First-principles data

| formula | symmetry | method | total magnetic moment per formula unit [μB] |
|---|---|---|---|
| SrCeO3 | Pnma | PBEsol | 0.00 |
| Cs2NbSBr5 | I4mm | r2SCAN | 0.00 |
| TiFe3Ni12 | P4/mmm | r2SCAN | 16.30 |
| NaLa2Ni2N3 | I4/mmm | PBE | 0.00 |